* intermetallic NbMnIrNi [Pmmm, #47]: DFT (LDA) calculated band gap 0.00 eV